PBEsol run on Zr4IrGa in P4/mcc, #124, neutral Ga monovacancy (V_Ga), 24-atom simulation cell, with respect to the elemental phases finished: formation energy = 2.54 eV
r²SCAN run on BaIr2In9 in P6/mmm, #191, neutral Ba monovacancy (V_Ba), Ba-rich finished: formation energy = 2.30 eV
r2SCAN+rVV10 run on La8PTe4S3 in R-3m, #166, neutral S monovacancy (V_S), S-rich finished: formation energy = 5.64 eV
BEEF-vdW run on RuCuZn2 in C2/m, #12, neutral O interstitial (O_i), 36-atom simulation cell, with respect to the elemental phases (remark: doubtful: it includes the strain energy of another functional's geometry) finished: formation energy = 0.20 eV
MS-B86bl run on Mg5Ni in P-62m, neutral Mg vacancy (next to 10 Mg and 2 Ni), 36-atom cell, Ni-rich (remark: doubtful: it includes the strain energy of another functional's geometry) finished: formation energy = 0.57 eV
r2SCAN+D3(BJ) run on KHO in P2_1/c, #14, neutral Cu interstitial (Cu_i), 24-atom simulation cell, with respect to the elemental phases finished: formation energy = 3.94 eV
HSE06 run on Sc4InBiO in P21/m, neutral Sc vacancy (site 2 of 3), 28-atom cell, from the pure elements (remark: doubtful: it includes the strain energy of another functional's geometry) finished: formation energy = 0.77 eV
PBEsol run on Zr2Nb2WC5 in Cm, #8, neutral Zr monovacancy (V_Zr) (site 1 of 2), 30-atom simulation cell, with respect to the elemental phases finished: formation energy = 6.87 eV
PET-OMat-S (machine-learned potential) run on Cd3Zn2Se4Te in Imm2, neutral Cd vacancy (next to 2 Se and 2 Te), 30-atom cell, from the pure elements finished: formation energy = 2.00 eV
MS-PBEl run on Fe4Rh4Ni5 in P-1, neutral Rh vacancy, 26-atom cell, from the pure elements (remark: doubtful: it includes the strain energy of another functional's geometry) finished: formation energy = 1.72 eV
r²SCAN run on Y2MoO6 in I41/acd, neutral Mo vacancy, Mo-rich finished: formation energy = 11.03 eV
PET-OMAD-S (machine-learned potential) run on Sr2CaPd4In3 in P-4m2, #115, neutral In monovacancy (V_In) (5-fold site), 30-atom simulation cell, with respect to the elemental phases finished: formation energy = 1.30 eV